First-principles data

We ran r²SCAN+rVV10 with HSE06 band edges on 1L-PdSe2 contacted by Cd(0001) (remark: this method failed a lab check: a barrier's change between two contacts, against spectra) and found that its electron barrier is 0.593 eV and its hole barrier is 1.65 eV.
When La2ScZrAs4 (P2/m) is calculated with r2SCAN meta-GGA, the mean Bader basin volume (La) is 22.2 Å³, the mean Bader basin volume (Sc) is 11.7 Å³, the mean Bader basin volume (Zr) is 15.2 Å³ and the mean Bader basin volume (As) is 31.3 Å³.
We ran SevenNet-l3i5 (machine-learned potential) on ZrNi2Cu (I-4m2) and found that its energy of formation is -0.33 eV/atom.
When interstitial Br in amorphous Al2O3 (mean over sites) is calculated with HSE06 hybrid DFT (remark: this method missed its lab check; a learned potential made the glass; only 2 of 6 sites gave a value), the vertical level above valence band (charge -1 to 0) is 0.26 eV and the vertical level below conduction band (charge -1 to 0) is 5.09 eV.
When Y2Fe5Co12 (R-3m) is calculated with r2SCAN meta-GGA, the energy of formation is -0.09 eV/atom.
When K2HfTe3O12 (R-3m) is calculated with HSE06 hybrid DFT, the theoretical least direct gap is 3.94 eV, the theoretical band gap with spin-orbit coupling is 3.48 eV and the theoretical least direct gap with spin-orbit coupling is 3.94 eV.
We ran r²SCAN+rVV10 on the C8H24Cl4N2Pb (110) surface (Cmc21) (outermost layer half a plane of H, subsurface H (out of 3 H), H (out of H2Cl), C, C (out of CCl), half a plane of H, H, half a plane of H, half a plane of H, C, Cl (out of CCl), C, H, HCl (out of H2Cl), 2 H (out of 3 H), half a plane of H and Pb) and found that its surface energy is 0.15 J/m2.
When Sr2MgAu3Ge4 (P-4m2) is calculated with r2SCAN meta-GGA, the nearest neighbours (Au–Ge) is 2.55 Å, the nearest neighbours (Mg–Ge) is 2.71 Å and the nearest neighbours (Sr–Ge) is 3.37 Å.